First-principles data

| crystal | space group | functional | result |
|---|---|---|---|
| SiTe | R3m, rhombohedral | r2SCAN+D4 | volume of the unit cell (hexagonal axes, 6 atoms) 155.8 Å³ |
| Ta5TiC6 | Pmmm | PBE | volume of the unit cell 132.9 Å³; number of atoms in the cell 12 |